DFT results

r²SCAN+SOC gives Sr4Zn3Ga in Pmm2 an average DOS within approximately ±0.2 eV of the Fermi level of 0.791 states/eV per atom.
r²SCAN+D3(BJ) predicts that Ba2HfO6Ta in P4/mmm, No. 123 has an average DOS within approximately ±0.2 eV of the Fermi level of 0.238 states/eV per atom.
vdW-DF-cx gives LaPdSi in P-6m2 (+2.4% uniaxial strain along [1-100]) (remark: doubtful: it relaxed to a cell whose proportions differ from the given one's by over 8%) an average DOS within approximately ±0.2 eV of the Fermi level of 0.679 states/eV per atom, a mean Fermi velocity ⟨vF⟩ of 3.805 10⁵ m/s, an E(ε) − E(0) of 2.306 meV/atom and a uniaxial stress (tension positive) of 1.776 GPa.
r2SCAN gives BaIn6Ir4 (100) in I-42m, No. 121 (10.5 Å film) an average DOS within approximately ±0.2 eV of the Fermi level of 0.627 states/eV per atom.
optB88-vdW gives Ru2Ta2W in I4mm, No. 107 an average DOS within approximately ±0.2 eV of the Fermi level of 1.397 states/eV per atom.
PBEsol gives the (100) surface of Ca2Ag in I4/mmm (3.7 Å film) (remark: doubtful) an average DOS within approximately ±0.2 eV of the Fermi level of 0.614 states/eV per atom.
PBEsol predicts that Co2P2Ta in P-3m1, No. 164 has an average DOS within approximately ±0.2 eV of the Fermi level of 0.531 states/eV per atom, a GH of 100.7 GPa, a modulus of elasticity (Hill average) of 263.7 GPa, a C11 of 349.9 GPa, a C12 of 168.9 GPa and a C13 of 170.8 GPa.
PBEsol+SOC predicts that antiperovskite CSc3Sn has an average DOS within approximately ±0.2 eV of the Fermi level of 0.504 states/eV per atom.
SG4 gives AuGaSTe in P3m1, No. 156 an average DOS within approximately ±0.2 eV of the Fermi level of 0.376 states/eV per atom.
r2SCAN predicts that ZrNbInC in P-3m1 has an average DOS within approximately ±0.2 eV of the Fermi level of 0.309 states/eV per atom, a GH of 97.70 GPa, a modulus of elasticity (Hill average) of 239.5 GPa, a C11 of 283.3 GPa, a C12 of 75.22 GPa and a C13 of 83.68 GPa.
r2SCAN gives In2NaRbSi2 in P4mm, No. 99 (on the lattice of KNaIn2Si2) an average DOS within approximately ±0.2 eV of the Fermi level of 0.179 states/eV per atom.
MS2 gives Ru5Ti3 in P-6m2, No. 187 (on the lattice of Mo3Ru5) an average DOS within approximately ±0.2 eV of the Fermi level of 1.079 states/eV per atom.